According to r²SCAN+rVV10, ZnCuP (F-43m) (nonmagnetic calculation) has a B0 of 110 GPa.

According to r²SCAN+rVV10, AlSe (R3m) has a B0 of 31 GPa.

According to r2SCAN meta-GGA, AuPdSe4 (P2/m) has a B0 of 36 GPa.

According to r2SCAN meta-GGA, GaOsSc2 (P4/mmm) has a B0 of 121 GPa.

At the r2SCAN meta-GGA level, NbTiZr2O (P4/mmm) shows a B0 of 153 GPa.

At the r2SCAN meta-GGA level, ReV (Pm-3m) shows a B0 of 305 GPa.

At the r2SCAN meta-GGA level, TiO2(B) (C2/m) shows a B0 of 199 GPa. In experiments on TiO2 (rutile, P42/mnm), the bulk modulus is 203 GPa (isothermal, pressure derivative assumed 4, static compression).

At the rigid-ion Morse (force field) level, Sn2TiSr3O9 (P-3m1) shows a B0 of 159 GPa.

According to r2SCAN meta-GGA, TiRhPtPd (P-1) has a B0 of 237 GPa.

At the r2SCAN meta-GGA level, Bi3Pd12Ca (P4/mmm) shows a B0 of 133 GPa.

At the MACE-MPA-0 (machine-learned potential) level, ZnCuIr2 (P4mm) shows a B0 of 212 GPa.

At the r²SCAN+U level, KTiF4 (Pnma) shows a B0 of 36 GPa.

According to GGA-PBEsol, Sn2ScLiO6 (R3) has a B0 of 142 GPa.

According to PET-OMat-S (machine-learned potential), Pd3MoSi5 (P3m1) has a B0 of 129 GPa.

At the r²SCAN+rVV10 level, wurtzite-derived Mg2SbN3 (Cmc21) shows a B0 of 127 GPa.

According to r2SCAN meta-GGA, CuLaPF (P4/nmm) has a B0 of 112 GPa.

According to PET-OMat-S (machine-learned potential), Pd3Pt3Si8 (P2/m) has a B0 of 141 GPa.

At the PET-OMat-S (machine-learned potential) level, Cu3NiCo4 (R-3m) shows a B0 of 179 GPa.

At the r2SCAN meta-GGA level, Cu3Sc2Si (P63/mmc) shows a B0 of 125 GPa.

According to MACE-MPA-0 (machine-learned potential), YSc5N6 (P2/m) has a B0 of 179 GPa.

According to HSE06 hybrid DFT, Rh4Pt3Ir (R-3m) has a B0 of 300 GPa.

At the r²SCAN+rVV10 level, SrO2 (I4/mmm) shows a B0 of 92 GPa.

At the r²SCAN+rVV10 level, Hg3CaAs6O18Br2 (P-1) shows a B0 of 52 GPa.

At the r²SCAN+rVV10 level, Zr2Se3S (Pmn21) shows a B0 of 34 GPa.